First-principles data

At the r2SCAN level, Mg2RhSi2 (P4/mbm) shows a field gradient Vzz (Si) of 3.25 ×10²¹ V/m² and a field gradient's asymmetry (Si) of 0.74.
At the r2SCAN level, Ge2S3Sc6Te (C2/m) shows a field gradient Vzz (Ge) of -1.25 ×10²¹ V/m², a field gradient's asymmetry (Ge) of 0.36, a quadrupole coupling size (Ge) of 5.93 MHz, a highest NQR line (Ge) of 0.978 MHz, a field gradient Vzz (Te) of 3.20 ×10²¹ V/m² and a field gradient's asymmetry (Te) of 0.08.